Computed values

crystal, space group, system, method, remark, result
C₈H₁₀CdClN₅O₂S₂, "P2₁, #4", -, r2SCAN+rVV10, -, nearest-neighbour bond length d(Cd–N) 2.30 Å; nearest-neighbour bond length d(H–Cl) 2.30 Å
MoSeTe, "P3m1, #156", -, r2SCAN+rVV10, without LO-TO splitting, top zone-centre optical mode 287 cm^-1
Ca₅TaN₅, "Pbcm, #57", -, DFT (r2SCAN), -, vibrational free energy at 50 K 58 meV per atom; vibrational free energy at 100 K 57 meV per atom; vibrational free energy at 200 K 47 meV per atom; vibrational free energy at 298 K 28 meV per atom; vibrational free energy at 600 K -65 meV per atom; vibrational free energy at 1000 K -246 meV per atom
buergerite (NaFe₃Al₆Si₆O₂₁(BO₃)₃F), -, -, r2SCAN+U, -, mean net atomic charge of Na from Bader analysis 0.91 e; mean net atomic charge of Fe from Bader analysis 1.95 e; mean net atomic charge of Al from Bader analysis 2.60 e; mean net atomic charge of Si from Bader analysis 3.34 e; mean net atomic charge of B from Bader analysis 2.44 e; mean net atomic charge of O from Bader analysis -1.63 e
SrMg5Sb4, P-3m1, -, PET-OMat-S+D3(BJ) (machine-learned potential), -, formation energy from the elements -0.5 eV/atom
YScZr, "I4mm, #107", -, DFT (PBEsol), -, a 3.275 Å; unit cell dimension c 14.10 Å; mass per unit volume 4.946 g cm⁻³; average distance from each atom to its closest neighbor 3.173 Å
Li3Sc(BO3)2, P21/c, at 600 K, DFT (r2SCAN), -, wavenumber below which vibrational modes carry 50% of the heat current 82 cm^-1; wavenumber below which vibrational modes carry 90% of the heat current 207 cm^-1
CaFe₄Al₈, "I4/mmm, #139", -, DFT (r2SCAN), -, magnetization M 0.6 μB per atom
Sr₂MgAg₆, "P3̄m1, #164", -, DFT (r2SCAN), -, mean Sr Bader volume 19.9 Å^3; mean Mg Bader volume 9.0 Å^3; mean Ag Bader volume 26.6 Å^3
ordered Nb₀.₅Ta₀.₅Al, "Cmmm, #65", -, SevenNet-0 (machine-learned potential), -, K0 189 GPa
KScH₂As₂O₈, "C2/c, #15", -, DFT (r2SCAN), -, elastic stiffness C11 48.1 GPa; elastic stiffness C12 46.3 GPa; elastic stiffness C13 21.8 GPa; elastic stiffness C22 128 GPa; elastic stiffness C23 35.2 GPa; elastic stiffness C33 116 GPa
CaLaIr, "P3m1, #156", -, DFT (PBEsol), -, c-axis resistivity scaling figure of merit (ρ0λ) 43.83 10⁻¹⁶ Ω m²; isotropic Poisson ratio (VRH) 0.330; longitudinal wave speed cL in a polycrystal 2.586 km s⁻¹; transverse sound velocity vt of the polycrystalline aggregate 1.302 km s⁻¹; Debye temperature (elastic) 137.4 K
Hf₅MnZn₄, "P4/mmm, #123", -, DFT (r2SCAN), -, electron-phonon coupling parameter λep 0.16; Σλ_ν/λ for the three lowest phonon branches (ν = 1–3) 16 %; superconducting transition temperature 0.00 K; superconducting Tc from anisotropic theory 0.00 K; renormalized Sommerfeld coefficient γ0(1 + λep) 8.3 mJ/(K² mol of formula units); total density of states at EF (spin up + spin down) 0.30 per eV per atom
CaScPt₂, "P4/mmm, #123", -, DFT (r2SCAN), -, nearest-neighbour bond length d(Sc–Pt) 2.79 Å; nearest-neighbour bond length d(Ca–Pt) 3.08 Å
ordered Sr₀.₅Ca₀.₅P, "P6̄2m, #189", -, HSE06 + SOC, -, S_undoped(600 K) -212 uV/K; S_undoped(900 K) -154 uV/K
EuPd₂Sb₂, "P4/nmm, #129", "(100) face, top layer EuPd₂Sb₂, then EuPd₂Sb₂", DFT (r2SCAN), -, average surface stress (fxx + fyy)/2 (positive in tension) 1.9 N/m